Calculated properties

DFT-r2SCAN predicts that trigonal NaSr2Ta3O9 (space group P-3m1, no. 164) has a volume of the unit cell (Z = 1) of 192.6 Å³.